formula & space group & functional & mean interband ε2 from 800 to 2500 nm \\
\hline
Ba2Pt5Si4 & C2/m & r²SCAN & 23 \\